{"compound": "Ga4In2PAs5", "space_group": "#25", "system": "-1.2% strain applied along the [001] axis", "method": "HSE06", "distance from gallium to the furthest atom in its first coordination sphere [Å]": 2.475, "⟨ε_⊥⟩ [%]": 0.390}